Computed values

Calculations on Ba5Mg4Ag (space group P4/mmm) with r2SCAN yield a ΔE_hull of 32 meV atom⁻¹, a crystal binding energy relative to isolated atoms of 2.07 eV/atom, a density of states at the Fermi energy of 0.90 per eV per atom, a bare electronic specific heat coefficient γ of 21.1 mJ/(mol K²) and a volumetric mass density of 3.68 g/cm^3.